Calculated properties

r²SCAN gives CoNi2Ga2Ge (space group Ama2) a magnetic moment of 0.00 μB per formula unit.
r²SCAN+rVV10 gives KCu2TaS4 (space group Ama2) a magnetic moment of 0.00 μB per formula unit.
r²SCAN+rVV10 predicts that Cs3ErO3 (space group C2/m) (remark: 4f moments left out) has a magnetic moment of 0.00 μB per formula unit.
GGA-PBE predicts that calcium metatantalate (CaTa2O6) (space group P-31m) has a magnetic moment of 0.00 μB per formula unit.
r²SCAN+U predicts that Na23Tb3Mn10O36 (space group C2) (remark: 4f moments left out; the magnetic order is undecided) has a magnetic moment of 18.0 μB per formula unit.
r²SCAN gives Ca7Pb3N2 (space group Cmmm) a magnetic moment of 0.00 μB per formula unit.
MS-PBEl gives MgFePt2 (space group Pmmm) (remark: another spin order may be lower) a magnetic moment of 3.71 μB per formula unit.
r²SCAN predicts that Sr2ScTaO6 (space group P21/c) has a magnetic moment of 0.00 μB per formula unit.
r²SCAN+rVV10 predicts that NaFeGe2O6 (space group C2/c) (remark: not the ground state) has a magnetic moment of 5.0 μB per formula unit.
r²SCAN predicts that Ti4Fe2As3 (space group Amm2) has a magnetic moment of 0.00 μB per formula unit.
optPBE-vdW predicts that BaAg2IrF8 (space group P2/m) (remark: other calculations of this phase find no net moment) has a magnetic moment of 0.98 μB per formula unit.
r²SCAN gives BeAl4SbAs3Te (space group Cm) a magnetic moment of 0.00 μB per formula unit.
HSE predicts that CuPt-ordered In2AsP has a magnetic moment of 0.00 μB per formula unit.
GGA-PBE gives Co3Pd2BiAs (space group Fd-3m) (remark: another spin order may be lower) a magnetic moment of 2.67 μB per formula unit.
HSE gives ZnGaAlGeN4 (space group I-4) a magnetic moment of 0.00 μB per formula unit.
r²SCAN+rVV10 predicts that MnCo2Zn4 (space group R-3m) (remark: another spin order may be lower) has a magnetic moment of 6.09 μB per formula unit.
r²SCAN predicts that ScZr2Co4Ge2Si2 (space group Immm) has a magnetic moment of 0.00 μB per formula unit.
r²SCAN predicts that RbCu5S3 (space group Pmma) has a magnetic moment of 0.00 μB per formula unit.
r²SCAN+rVV10 predicts that Rb4O (space group I4/mmm) has a magnetic moment of 0.00 μB per formula unit.
HSE gives V5O6 (space group C2/c) a magnetic moment of 0.00 μB per formula unit.
GGA-PBE gives Cs4IBr3 (space group Pm-3m) a magnetic moment of 0.00 μB per formula unit.
r²SCAN predicts that FeCoPt (space group Pnma) (remark: another spin order may be lower) has a magnetic moment of 5.18 μB per formula unit.
r²SCAN predicts that Tl2TiO3 (space group P-1) has a magnetic moment of 0.00 μB per formula unit.
r²SCAN predicts that calcium magnesium pyrophosphate (CaMgP2O7) (space group C2) has a magnetic moment of 0.00 μB per formula unit.
DD-RSH-CAM predicts that C5H10N2NiO8 (space group P-1) (remark: another spin order may be lower) has a magnetic moment of 2.00 μB per formula unit.
HSE predicts that NaLiZn3Ge3P4S4 (space group P-4) has a magnetic moment of 0.00 μB per formula unit.
r²SCAN+U predicts that Ni3HfO5 (space group Pmma) has a magnetic moment of 0.00 μB per formula unit.
r²SCAN gives Pr2GaSe (space group Cmcm) (remark: 4f moments left out) a magnetic moment of 0.00 μB per formula unit.
r²SCAN predicts that Na2ZrGe2O7 (space group P-1) has a magnetic moment of 0.00 μB per formula unit.
r²SCAN+rVV10 predicts that Hf(CN2)2 (space group Pbcn) has a magnetic moment of 0.00 μB per formula unit.
r²SCAN+rVV10 gives CsK4Cl5 (space group P4/nmm) a magnetic moment of 0.00 μB per formula unit.
r²SCAN predicts that Cu5ZnGa2 (space group Pmm2) has a magnetic moment of 0.00 μB per formula unit.